Calculated properties

tetragonal TiNb$_4$Mo$_3$ in P4/mmm by r²SCAN → conventional cell volume (Z = 1) 134.4 Å³
Ni2Mn3O8 in R-3m by r²SCAN → cell volume (hexagonal axes, 39 atoms) 411.1 Å³
tetragonal CoPdNi$_2$ in P4/mmm by r²SCAN → conventional cell volume (4 atoms) 47.04 Å³
gallium(III) antimonide by r2SCAN+D3(BJ) → cell volume 226.9 Å³, number of atoms in the cell 8